Q: What does DFT-r2SCAN give for Mg1 Rh5 Ti4 (P4/mmm)?
A: The reflectance dip wavelength is 580 nm and the dip reflectance is 43 %.

Task: estimate the DFT-r2SCAN result for Rh4 Sb3 Sr2 Zr1 (P4̄m2).
Answer: reflectance dip wavelength 550 nm and dip reflectance 41 %